Simulation summary

formula & symmetry & method & result \\
\hline
Cu₂Mg₃(PO₄)₃ & C2/c, no. 15 & r²SCAN+U & ΔE_hull 0.0 meV per atom; density ρ 3.70 g/cc \\
ordered In₀.₅Ga₀.₅P₀.₅As₀.₅ & Pmm2, no. 25 & DFT (PBEsol) & V/N 23.9 A^3/atom \\